Computed values

Sr2MgMoO6 (I4/m), Pr on Sr's site, in the growth that favours it most | r2SCAN with HSE06 band edges (remark: further charges may be stable; Its formation energy is below zero at every Fermi level, so either the crystal takes up this defect in bulk, or a competing phase that would limit it isn't listed) | E_f(q = +1, E_F = E_VBM) -3.13 eV | E_f(q = 0, E_F = E_VBM) -0.19 eV
Ba2LaSbO6 (R-3), Mn on Sb's site, in the growth that favours it most | r2SCAN with HSE06 band edges | E_f(q = -2, E_F = E_VBM) 6.92 eV | E_f(q = -3, E_F = E_VBM) 11.51 eV
chalcopyrite CdSiAs2, missing Cd atom, under the most favorable growth conditions for the defect | r2SCAN with HSE06 band edges (remark: further charges may be stable) | E_f(q = +2, E_F = E_VBM) 2.63 eV | E_f(q = -1, E_F = E_VBM) 2.37 eV | E_f(q = -2, E_F = E_VBM) 2.57 eV
orthorhombic Sr3SiO (Pnma), missing O atom, under the most favorable growth conditions for the defect | r2SCAN+rVV10 with HSE06 band edges (remark: further charges may be stable) | E_f(q = +1, E_F = E_VBM) 0.45 eV | E_f(q = 0, E_F = E_VBM) 0.92 eV
Ti2SnO6 (P-31m), Fe on Sn's site, in the growth that favours it most | r2SCAN with HSE06 band edges (remark: further charges may be stable) | E_f(q = -2, E_F = E_VBM) 5.63 eV
tetragonal CuMg2GaSe4 (I-42m), Mg on the Ga site, under the most favorable growth conditions for the defect | r2SCAN with HSE06 band edges (remark: further charges may be stable) | E_f(q = 0, E_F = E_VBM) 0.84 eV | E_f(q = -1, E_F = E_VBM) 1.36 eV
orthorhombic MgSn2O5 (Cmcm), Sb incorporated on the Sn sublattice, under the most favorable growth conditions for the defect | r2SCAN with HSE06 band edges (remark: further charges may be stable) | E_f(q = +1, E_F = E_VBM) -2.81 eV | E_f(q = -1, E_F = E_VBM) 4.77 eV
triclinic BaV8O21 (P-1), interstitial Ba, under the most favorable growth conditions for the defect | r2SCAN with HSE06 band edges (remark: further charges may be stable) | E_f(q = +2, E_F = E_VBM) -4.40 eV | E_f(q = +1, E_F = E_VBM) -2.17 eV | E_f(q = 0, E_F = E_VBM) 0.20 eV
orthorhombic ZnSb (Pbca), Ge incorporated on the Sb sublattice, under the most favorable growth conditions for the defect | r2SCAN with HSE06 band edges | E_f(q = 0, E_F = E_VBM) 0.49 eV | E_f(q = -1, E_F = E_VBM) 0.49 eV
tetragonal ThNBr (P4/nmm), interstitial N, under the most favorable growth conditions for the defect | r2SCAN+rVV10 with HSE06 band edges (remark: further charges may be stable) | E_f(q = -1, E_F = E_VBM) 5.58 eV | E_f(q = -2, E_F = E_VBM) 9.56 eV | E_f(q = -3, E_F = E_VBM) 12.21 eV
tetragonal AgCd2InSe4 (I-42m), Cd on the Ag site, under the most favorable growth conditions for the defect | r2SCAN+rVV10 with HSE06 band edges | E_f(q = +1, E_F = E_VBM) -0.72 eV | E_f(q = 0, E_F = E_VBM) 0.46 eV
tetragonal BeO (P42/mnm), interstitial Be, under the most favorable growth conditions for the defect | r2SCAN with HSE06 band edges (remark: further charges may be stable) | E_f(q = -4, E_F = E_VBM) 40.14 eV